First-principles data

Within BEEF-vdW, YRuAl in P-6m2 is found to have a volume of the unit cell of 59.70 Å³ and a number of atoms in the cell of 3. Within DFT-PBEsol, CaTaO3 in R3c is found to have a volume of the unit cell (hexagonal axes, Z = 6) of 368.6 Å³.